When the (010) surface of Sc8Sb4Te3 in No. 12 is calculated with DFT-r2SCAN, the surface energy is 0.5 J/m^2.
We ran DFT-r2SCAN on the (001) surface of Pd5Ge in No. 12 (a half-occupied layer of Pd termination above Pd) and found that its shift of the outer Pd atoms toward the vacuum, relative to the slab midplane is -0.17 angstrom.
We ran r2SCAN+rVV10 on MgInBi2 in No. 123 and found that its volume-normalized absorption cross section of a small nanosphere in water (400–700 nm) is 9.7 μm²/μm³ and its volume-normalized absorption cross section of a small nanosphere in water (700–1350 nm) is 3.3 μm²/μm³.
We ran r2SCAN+rVV10 on an excess electron self-trapped as a small polaron in Al2SbAs in No. 115 (remark: no self-trapped carrier was found) and found that its E_ST is 0.00 eV.
When BiAmO2Cl2 in No. 99 is calculated with DFT-r2SCAN, the Bi–O nearest-neighbor distance is 2.29 angstrom, the Am–O nearest-neighbor distance is 2.37 angstrom and the Am–Cl nearest-neighbor distance is 3.01 angstrom.
We ran r2SCAN+rVV10 on Ag2NpI8 in No. 12 and found that its distance between nearest iodine atoms is 2.74 angstrom, its Ag–I nearest-neighbor distance is 2.76 angstrom and its Np–I nearest-neighbor distance is 3.00 angstrom.
We ran DFT-r2SCAN on BiAuO3 in Pbcm and found that its electronic contribution to the dielectric constant is 7.01, its ε_0 − ε_∞ is 19.8, its n is 2.65, its birefringence Δn is 0.480, its electronic zero-frequency reflectivity R(0) is 0.204 and its electronic polarisability is 11.8 Å³ per formula unit.
We ran DFT-HSE06 on LaHg3Al in No. 107 and found that its lowest zone-center optical phonon frequency (negative if imaginary) is 37.91 cm^-1.
When electrons in Cs3CdBr5 in I4/mcm is calculated with r2SCAN+SOC, the S at carrier concentration 1e+18 cm⁻³ and T = 900 K is -550 μV K⁻¹, the S at carrier concentration 1e+19 cm⁻³ and T = 900 K is -354 μV K⁻¹ and the S at carrier concentration 1e+20 cm⁻³ and T = 900 K is -168 μV K⁻¹.
We ran r2SCAN+rVV10 on AgGe3Te4 in No. 6 and found that its L* value is 83, its a* value is 2, its CIELAB yellow-blue coordinate b* is -3 and its CIELAB chroma is 3.
We ran DFT-r2SCAN on BeK2F4 in I-42m and found that its formation energy is -3.2 eV atom⁻¹.
When LaCo2In5 in Immm is calculated with DFT-r2SCAN, the average spin moment per Co atom including induced moments is 1.16 Bohr magnetons.
When HoRh2B2C in No. 139 is calculated with DFT-r2SCAN, the rms Fermi velocity is 0.56 ×10⁶ m/s, the ω_log is 21 meV, the α²F(ω)/ω-weighted RMS phonon energy is 40 meV, the λ⟨ω²⟩ is 660 meV², the phonon energy at which the cumulative electron-phonon coupling λ(ω) reaches half its total is 21 meV and the energy of the highest-frequency phonon mode is 160 meV.
When Hg2SnSiP4 in No. 82 is calculated with Boltzmann equation in r2SCAN, the relative coherence contribution to the lattice thermal conductivity at room temperature (BTE, r2SCAN) is 2.98 %, the lattice thermal conductivity anisotropy ratio κ_max/κ_min at room temperature (BTE, r2SCAN) is 1.17, the smallest principal value of the lattice thermal conductivity tensor at room temperature from the Boltzmann transport equation with r²SCAN is 1.70 W/(m K), the average phonon broadening relative to mode frequency at room temperature from the BTE with the r2SCAN functional is 1.42 %, the r2SCAN BTE lattice thermal conductivity at room temperature, averaged over x, y and z is 1.89 W/(m K) and the average lattice thermal conductivity at room temperature for a grain size of 20 nm (r2SCAN) is 0.67 W/(m K).
When SrAu5 in No. 191 is calculated with DFT-r2SCAN, the G is 25.6 GPa, the elastic modulus (E) is 71.0 GPa, the Poisson ratio is 0.39, the D_calc is 13.9 g/cm^3, the bulk modulus B is 101 GPa and the universal elastic anisotropy index is 0.22.
We ran DFT-r2SCAN on CaY4 in No. 87 and found that its elastic constant C11 is 53.0 GPa, its elastic constant C12 is 23.4 GPa, its elastic constant C13 is 22.9 GPa, its elastic constant C33 is 57.8 GPa, its elastic constant C44 is 29.5 GPa and its elastic constant C66 is 21.6 GPa.